First-principles data

compound	symmetry	case	method	result
Y2ZnTiO6	R3, #146	-	r²SCAN	1D u_rms(Y) at 298 K 0.074 angstrom; 1D u_rms(Zn) at 298 K 0.082 angstrom; 1D u_rms(Ti) at 298 K 0.067 angstrom; 1D u_rms(O) at 298 K 0.082 angstrom
LaRh2B2N	I4/mmm, #139	-	r²SCAN	unscreened Drude plasma energy 4.33 eV; minimum Drude plasma frequency over polarization directions 4.24 eV; solar absorptance α_s (opaque) 53 %; visible transmittance T_vis at a film thickness of 10 nm 23 %; spectral width of the indefinite-permittivity range 0.00 eV
CuNiF5	Immm, #71	-	r2SCAN+U	copper electric field gradient (V_zz) -2.58 ×10²¹ V/m²; copper electric field gradient (EFG) asymmetry parameter 0.31; unsigned quadrupole coupling constant (QCC) of Cu 13.7 MHz; highest NQR transition frequency for Cu 6.97 MHz; nickel electric field gradient (V_zz) -9.23 ×10²¹ V/m²; nickel electric field gradient (EFG) asymmetry parameter 0.15
Zr8Sb	I4/mmm	-	r²SCAN	ε_1 at 633 nm -4.5; imaginary relative permittivity (2nk) at 633 nm 22
Pb3CdRu4O14	Pmna, #53	neutral point defect Vac_{O}	r²SCAN	total magnetic moment difference (cell with one vacancy minus perfect cell) -1.09 μB
Sr2U2O7	Imma	-	HSE06	theoretical E_g 3.55 eV
RbNiIO6	P312	-	r2SCAN+SOC	E_g (r2SCAN+SOC) 1.72 eV
ZrCo2Al	Pm-3m, #221	-	PBEsol	elastic stiffness constant C44 73.91 GPa; maximum atom-resolved spin moment 0.548 μB; Poisson's ratio (Hill) 0.335; longitudinal wave velocity of the polycrystalline aggregate 5.694 km/s; aggregate shear-wave velocity V_S 2.834 km/s; elastic Debye temperature θ_D 397.0 K
ordered CdSe0.25S0.25Te0.5	Aem2, #39	-	Stillinger-Weber (force field)	Voigt–Reuss–Hill shear modulus 26.04 GPa; Hill Young's modulus E_H 66.33 GPa; Poisson's ratio (Hill) 0.274; longitudinal wave velocity of the polycrystalline aggregate 3.841 km/s; aggregate shear-wave velocity V_S 2.144 km/s; elastic Debye temperature θ_D 229.0 K
VGaAl2	I-4m2, #119	-	r²SCAN	ε_1 at 633 nm 17; imaginary relative permittivity (2nk) at 633 nm 22
KSrUCl6	P-31c, #163	-	r2SCAN+U	electron DOS effective mass 9.1 m₀; conduction band effective density of states N_c at 300 K 6.9e+20 cm⁻³; energy offset of the next same-spin conduction band 0.00 eV; energy separation to the opposite-spin conduction band minimum 0.39 eV; m*_DOS,h 39 m₀; N_V (300 K) 6.2e+21 cm⁻³
Ca3SnH2	Cmcm	-	r²SCAN	dimensionless Fröhlich coupling strength for electrons 0.637; conduction-band polaron binding energy 19 meV; electron polaron mass 0.33 m₀; Frohlich coupling strength for holes 0.830; binding energy of the hole polaron 24 meV; hole polaron effective mass 0.54 m₀